With r2SCAN, we obtain for LiCaScF6 (P-6, No. 174) (remark: without LO-TO splitting) a highest zone-center phonon of 466 cm⁻¹.